Calculated properties

[HSE06] alpha-quartz SiO2 (P3221), C on Si's site next to interstitial Cu (remark: the host may rearrange around C_Si–Cu_i(-1); C_Si–Cu_i can rearrange into a lower defect): M_tot (q = -1) = 0 μB
[HSE06] m-hafnium oxide, W_Hf defect (remark: some electrons of W_Hf(-3) may be the host's own): M_tot (q = -3) = 1 μB
[HSE06] c-boron arsenide, C_As-As_B (remark: As_B–C_As can rearrange into a lower defect): M_tot (q = -1) = 0 μB
[HSE06] ordered Hf0.5Zr0.5O2 (Pc), Y_Hf-La_Zr, ordered mixed crystal: M_tot (q = 0) = 0 μB, M_tot (q = -2) = 0 μB
[HSE06] HfSiO4 (I41/amd), F on O's site next to La on Hf's site (remark: the host may rearrange around F_O–La_Hf(-2)): M_tot (q = -2) = 0 μB
[HSE06] anatase (titanium dioxide), Mg_Ti defect: M_tot (q = 0) = 0 μB, M_tot (q = -2) = 0 μB
[HSE06] 2H-molybdenum disulfide (P63/mmc), v_S-v_S: M_tot (q = 0) = 0 μB
[HSE06] MgO (Fm-3m), Al on Mg's site next to F on O's site: M_tot (q = +2) = 0 μB, M_tot (q = 0) = 0 μB
[HSE06] diamond-cubic germanium (Fd-3m), v_Ge-Si_Ge: M_tot (q = -3) = 1 μB
[HSE06] 4H-silicon carbide, H_i-Be_Si: M_tot (q = 0) = 1 μB, M_tot (q = -1) = 0 μB
[HSE06] diamond cubic Si (Fd-3m), Zn on Si's site next to a vacancy of Si (remark: another spin is within 0.1 eV): M_tot (q = -2) = 2 μB
[HSE06] beta-silicon nitride (P63/m), Ti_Si-Ge_Si (remark: Ge_Si–Ti_Si(-3) has rearranged away from the named sites; some electrons of Ge_Si–Ti_Si(-3) may be the host's own): M_tot (q = -3) = 1 μB
[HSE06] baddeleyite (zirconia), v_O-Mg_Zr: M_tot (q = 0) = 0 μB, M_tot (q = -1) = 1 μB, M_tot (q = -2) = 0 μB
[HSE06] wurtzite zinc oxide, In_Zn-Ga_Zn: M_tot (q = +2) = 0 μB